Simulation summary

SrMg2I6 (space group No. 12)
functional: r2SCAN+rVV10
monolayer electron affinity: 2.64 eV
layer thickness between outermost atomic planes: 3.63 Å
bulk layer spacing d: 6.99 Å
minimum interlayer atom–atom distance: 4.07 Å

GeAt2 (space group P-3m1)
functional: r2SCAN+rVV10
monolayer electron affinity: 3.76 eV
layer thickness between outermost atomic planes: 3.63 Å
layer strain upon isolation from the bulk: 0.0 %
bulk layer spacing d: 7.03 Å
minimum interlayer atom–atom distance: 4.22 Å

Bi2Se3 (space group No. 12)
functional: r2SCAN+rVV10
monolayer electron affinity: 4.33 eV
layer thickness between outermost atomic planes: 6.30 Å
bulk layer spacing d: 7.28 Å
minimum interlayer atom–atom distance: 3.59 Å

Sn(SO4)2·2H2O (space group No. 14)
functional: r2SCAN+rVV10
monolayer electron affinity: 4.07 eV
layer thickness between outermost atomic planes: 4.89 Å
bulk layer spacing d: 6.65 Å
minimum interlayer atom–atom distance: 1.60 Å

AmSI (space group No. 166)
functional: r2SCAN+rVV10
monolayer electron affinity: 5.52 eV
single-layer total magnetization: 6 μB per formula unit
layer thickness between outermost atomic planes: 7.51 Å
layer strain upon isolation from the bulk: 0.0 %
bulk layer spacing d: 10.76 Å
minimum interlayer atom–atom distance: 4.20 Å

BiInS (space group No. 12)
functional: r2SCAN+rVV10
monolayer electron affinity: 3.39 eV
layer thickness between outermost atomic planes: 3.11 Å
bulk layer spacing d: 5.63 Å
minimum interlayer atom–atom distance: 3.75 Å

GeSb (space group No. 164)
functional: r2SCAN+rVV10
monolayer electron affinity: 4.31 eV
layer thickness between outermost atomic planes: 4.89 Å
layer strain upon isolation from the bulk: -2.5 %
bulk layer spacing d: 7.38 Å
minimum interlayer atom–atom distance: 3.52 Å